{"formula": "BaRhZn2In", "sg": "No. 123", "xc": "r2SCAN meta-GGA", "imaginary part of the interband dielectric function at 0.5 eV": 7.1, "imaginary part of the interband dielectric function at 0.75 eV": 6.8, "imaginary part of the interband dielectric function at 1 eV": 12, "imaginary part of the interband dielectric function at 1.25 eV": 8.3, "imaginary part of the interband dielectric function at 1.5 eV": 7.2, "imaginary part of the interband dielectric function at 2 eV": 13}
{"formula": "ZrTi2H4", "sg": "No. 227", "xc": "r2SCAN meta-GGA", "imaginary part of the interband dielectric function at 3 eV": 7.8, "imaginary part of the interband dielectric function at 5 eV": 3.2}
{"formula": "ZrTi2Co", "sg": "No. 63", "xc": "r2SCAN meta-GGA", "imaginary part of the interband dielectric function at 3 eV": 19, "imaginary part of the interband dielectric function at 5 eV": 8.3}
{"formula": "La4Pd5Cu2", "sg": "No. 10", "xc": "r2SCAN meta-GGA", "imaginary part of the interband dielectric function at 3 eV": 13, "imaginary part of the interband dielectric function at 5 eV": 7.9}
{"formula": "V3MoB4", "sg": "No. 25", "xc": "r2SCAN meta-GGA", "imaginary part of the interband dielectric function at 3 eV": 16, "imaginary part of the interband dielectric function at 5 eV": 14}
{"formula": "Sr2Pt8P", "sg": "No. 38", "xc": "r2SCAN meta-GGA", "imaginary part of the interband dielectric function at 3 eV": 13, "imaginary part of the interband dielectric function at 5 eV": 5.7}
{"formula": "CaYZn2Al2", "sg": "P-3m1", "xc": "r2SCAN meta-GGA", "imaginary part of the interband dielectric function at 0.5 eV": 27, "imaginary part of the interband dielectric function at 0.75 eV": 31, "imaginary part of the interband dielectric function at 1 eV": 36, "imaginary part of the interband dielectric function at 1.25 eV": 24, "imaginary part of the interband dielectric function at 1.5 eV": 23, "imaginary part of the interband dielectric function at 2 eV": 14}
{"formula": "MgAu2Ga3", "sg": "No. 71", "xc": "r2SCAN meta-GGA", "imaginary part of the interband dielectric function at 3 eV": 14, "imaginary part of the interband dielectric function at 5 eV": 4.0}
{"formula": "FeB-type hafnium monosilicide", "xc": "r2SCAN meta-GGA", "imaginary part of the interband dielectric function at 3 eV": 14, "imaginary part of the interband dielectric function at 5 eV": 13}
{"formula": "Zn2SiAs3", "sg": "No. 44", "xc": "r2SCAN meta-GGA", "imaginary part of the interband dielectric function at 3 eV": 7.9, "imaginary part of the interband dielectric function at 5 eV": 16}
{"formula": "Sc6PtP2Se3", "sg": "No. 12", "xc": "r2SCAN meta-GGA", "imaginary part of the interband dielectric function at 3 eV": 8.8, "imaginary part of the interband dielectric function at 5 eV": 10}
{"formula": "Ca3TiNb3N8", "sg": "No. 166", "xc": "r2SCAN meta-GGA", "imaginary part of the interband dielectric function at 0.5 eV": 6.7, "imaginary part of the interband dielectric function at 0.75 eV": 1.2, "imaginary part of the interband dielectric function at 1 eV": 1.9, "imaginary part of the interband dielectric function at 1.25 eV": 0.55, "imaginary part of the interband dielectric function at 1.5 eV": 0.37, "imaginary part of the interband dielectric function at 2 eV": 3.7}
{"formula": "HfZr6Nb", "sg": "Amm2", "xc": "r2SCAN meta-GGA", "imaginary part of the interband dielectric function at 0.5 eV": 101, "imaginary part of the interband dielectric function at 0.75 eV": 68, "imaginary part of the interband dielectric function at 1 eV": 54, "imaginary part of the interband dielectric function at 1.25 eV": 50, "imaginary part of the interband dielectric function at 1.5 eV": 39, "imaginary part of the interband dielectric function at 2 eV": 24}
{"formula": "L12 Pt3Ga", "xc": "r2SCAN meta-GGA", "imaginary part of the interband dielectric function at 0.5 eV": 9.8, "imaginary part of the interband dielectric function at 0.75 eV": 18, "imaginary part of the interband dielectric function at 1 eV": 26, "imaginary part of the interband dielectric function at 1.25 eV": 28, "imaginary part of the interband dielectric function at 1.5 eV": 28, "imaginary part of the interband dielectric function at 2 eV": 46}
{"formula": "BaAu2SnGe", "sg": "No. 129", "xc": "r2SCAN meta-GGA", "imaginary part of the interband dielectric function at 3 eV": 11, "imaginary part of the interband dielectric function at 5 eV": 6.8}
{"formula": "Rb2MnI6", "sg": "No. 225", "xc": "r2SCAN+U+rVV10", "imaginary part of the interband dielectric function at 0.5 eV": 18, "imaginary part of the interband dielectric function at 0.75 eV": 13, "imaginary part of the interband dielectric function at 1 eV": 7.1, "imaginary part of the interband dielectric function at 1.25 eV": 2.1, "imaginary part of the interband dielectric function at 1.5 eV": 1.2, "imaginary part of the interband dielectric function at 2 eV": 0.83}
{"formula": "Ta10Ge7", "sg": "No. 162", "xc": "r2SCAN meta-GGA", "imaginary part of the interband dielectric function at 0.5 eV": 75, "imaginary part of the interband dielectric function at 0.75 eV": 51, "imaginary part of the interband dielectric function at 1 eV": 40, "imaginary part of the interband dielectric function at 1.25 eV": 37, "imaginary part of the interband dielectric function at 1.5 eV": 35, "imaginary part of the interband dielectric function at 2 eV": 22}
{"formula": "SrLaZn2", "sg": "No. 123", "xc": "r2SCAN meta-GGA", "imaginary part of the interband dielectric function at 0.5 eV": 68, "imaginary part of the interband dielectric function at 0.75 eV": 47, "imaginary part of the interband dielectric function at 1 eV": 35, "imaginary part of the interband dielectric function at 1.25 eV": 23, "imaginary part of the interband dielectric function at 1.5 eV": 19, "imaginary part of the interband dielectric function at 2 eV": 16}
{"formula": "Sr2CaPt4Sn3", "sg": "No. 115", "xc": "r2SCAN meta-GGA", "imaginary part of the interband dielectric function at 0.5 eV": 76, "imaginary part of the interband dielectric function at 0.75 eV": 47, "imaginary part of the interband dielectric function at 1 eV": 27, "imaginary part of the interband dielectric function at 1.25 eV": 22, "imaginary part of the interband dielectric function at 1.5 eV": 18, "imaginary part of the interband dielectric function at 2 eV": 10}
{"formula": "Ca3Ir2Ge4", "sg": "No. 12", "xc": "r2SCAN meta-GGA", "imaginary part of the interband dielectric function at 0.5 eV": 29, "imaginary part of the interband dielectric function at 0.75 eV": 26, "imaginary part of the interband dielectric function at 1 eV": 25, "imaginary part of the interband dielectric function at 1.25 eV": 24, "imaginary part of the interband dielectric function at 1.5 eV": 20, "imaginary part of the interband dielectric function at 2 eV": 14}
{"formula": "Ca2Ir3PtSn4", "sg": "No. 115", "xc": "r2SCAN meta-GGA", "imaginary part of the interband dielectric function at 0.5 eV": 81, "imaginary part of the interband dielectric function at 0.75 eV": 54, "imaginary part of the interband dielectric function at 1 eV": 44, "imaginary part of the interband dielectric function at 1.25 eV": 34, "imaginary part of the interband dielectric function at 1.5 eV": 26, "imaginary part of the interband dielectric function at 2 eV": 12}
{"formula": "TiCoPt6", "sg": "No. 123", "xc": "r2SCAN meta-GGA", "imaginary part of the interband dielectric function at 0.5 eV": 24, "imaginary part of the interband dielectric function at 0.75 eV": 39, "imaginary part of the interband dielectric function at 1 eV": 40, "imaginary part of the interband dielectric function at 1.25 eV": 51, "imaginary part of the interband dielectric function at 1.5 eV": 46, "imaginary part of the interband dielectric function at 2 eV": 43}
{"formula": "V5Mo4Mn", "sg": "No. 123", "xc": "r2SCAN meta-GGA", "imaginary part of the interband dielectric function at 0.5 eV": 112, "imaginary part of the interband dielectric function at 0.75 eV": 58, "imaginary part of the interband dielectric function at 1 eV": 40, "imaginary part of the interband dielectric function at 1.25 eV": 41, "imaginary part of the interband dielectric function at 1.5 eV": 32, "imaginary part of the interband dielectric function at 2 eV": 28}
{"formula": "ZrAgAl", "sg": "No. 63", "xc": "r2SCAN meta-GGA", "imaginary part of the interband dielectric function at 0.5 eV": 42, "imaginary part of the interband dielectric function at 0.75 eV": 27, "imaginary part of the interband dielectric function at 1 eV": 26, "imaginary part of the interband dielectric function at 1.25 eV": 28, "imaginary part of the interband dielectric function at 1.5 eV": 28, "imaginary part of the interband dielectric function at 2 eV": 26}